Fm-3m PbSe(100) on I4/mcm SrS2(001) | r2SCAN+rVV10 with HSE06 band edges | ΔEv (PbSe relative to SrS2): 2.03 eV | ΔEc (PbSe relative to SrS2): -0.0300 eV
Fm-3m Al(100) on Ibam SiS2(010) | r2SCAN+rVV10 (remark: this method failed a lab check: work of separation) | work of interfacial separation: 0.232 J/m^2
MnIn(BF4)2 (space group P-3m1) | r2SCAN+U | number of electrons in occupied 2p states per B atom: 0.8 | B 2p-band center vs. VBM (occupied states): -10.60 eV | number of electrons in occupied 2p states per F atom: 5.2 | F 2p-band center vs. VBM (occupied states): -8.10 eV
Hg3CdS4 (space group Pmn21), S-on-Cd antisite | DD-RSH-CAM (remark: further charges may be stable) | transition level (+4/+3) above Ev: 0.20 eV | transition level (+4/+3) below Ec: 0.92 eV | triple donor level (+3/+2) above Ev: 0.22 eV | triple donor level (+3/+2) below Ec: 0.90 eV | double donor level (+2/+1) above Ev: 0.46 eV | double donor level (+2/+1) below Ec: 0.66 eV
AlBN2 (space group Cm) | rev-vdW-DF2 | lowest optical phonon frequency at Γ (imaginary shown as negative): 241.6 cm^-1 | Tr(κL)/3 at room temperature: 191.0 W m⁻¹ K⁻¹ | isotopically pure lattice thermal conductivity κ_pure at room temperature, averaged over x, y and z: 197.0 W m⁻¹ K⁻¹
Y3Pd7Ag2 (space group R-3m) | r²SCAN | imaginary part of the dielectric constant due to interband transitions at 0.5 eV: 87 | imaginary part of the dielectric constant due to interband transitions at 0.75 eV: 57 | imaginary part of the dielectric constant due to interband transitions at 1 eV: 43 | imaginary part of the dielectric constant due to interband transitions at 1.25 eV: 34 | imaginary part of the dielectric constant due to interband transitions at 1.5 eV: 29 | imaginary part of the dielectric constant due to interband transitions at 2 eV: 20
Sc3AlO (space group P63/mmc) | r²SCAN | abs(CQ) for Al: 1.21 MHz | highest nuclear quadrupole resonance frequency of aluminum: 0.364 MHz | oxygen electric field gradient (Vzz): -2.96 ×10²¹ V/m² | EFG asymmetry (O): 0.00 | abs(CQ) for O: 1.83 MHz | highest nuclear quadrupole resonance frequency of oxygen: 0.549 MHz
LiAuF4 (space group C2/c), Li-site Eu | r2SCAN with HSE06 band edges | no. of unpaired e⁻ (charge +2): 6 | no. of unpaired e⁻ (charge +1): 7 | no. of unpaired e⁻ (charge 0): 8